Simulation summary

formula, symmetry, theory, result
monoclinic HfTeO5, "C2/c, No. 15", r2SCAN, percent change of axes for 1 percent of volume (a) 0.30; percent change of axes for 1 percent of volume (b) 0.33; percent change of axes for 1 percent of volume (c) 0.40
tetragonal ZnGa2SiAs4, "I-42m, No. 121", r2SCAN, percent change of axes for 1 percent of volume (a) 0.34; percent change of axes for 1 percent of volume (c) 0.33
tetragonal copper zinc tin sulfide, "I-42m, No. 121", r2SCAN, percent change of axes for 1 percent of volume (a) 0.33; percent change of axes for 1 percent of volume (c) 0.34
rhombohedral CdInSbS, "R3m, No. 160", r²SCAN+rVV10, percent change of axes for 1 percent of volume (a) 0.34; percent change of axes for 1 percent of volume (c) 0.32
tetragonal bismuth chloride oxide, "P4/nmm, No. 129", r²SCAN+rVV10, percent change of axes for 1 percent of volume (a) 0.10; percent change of axes for 1 percent of volume (c) 0.80
clinopyroxene CaCoGe2O6, -, r²SCAN+U, percent change of axes for 1 percent of volume (a) 0.27; percent change of axes for 1 percent of volume (b) 0.48; percent change of axes for 1 percent of volume (c) 0.34
orthorhombic RbNd2CuS4, "Cmcm, No. 63", r2SCAN, percent change of axes for 1 percent of volume (a) 0.30; percent change of axes for 1 percent of volume (b) 0.38; percent change of axes for 1 percent of volume (c) 0.31
tetragonal CaAu2F12, "P-4m2, No. 115", r²SCAN+rVV10, percent change of axes for 1 percent of volume (a) 0.30; percent change of axes for 1 percent of volume (c) 0.41
double perovskite Sr2MgOsO6, -, r2SCAN, percent change of axes for 1 percent of volume (a) 0.34; percent change of axes for 1 percent of volume (c) 0.31
tetragonal Al2IrO6, "P42/mnm, No. 136", r2SCAN, percent change of axes for 1 percent of volume (a) 0.36; percent change of axes for 1 percent of volume (c) 0.28
tetragonal ordered Cd0.2Zn0.8O, "I-4m2, No. 119", r2SCAN, percent change of axes for 1 percent of volume (a) 0.36; percent change of axes for 1 percent of volume (c) 0.28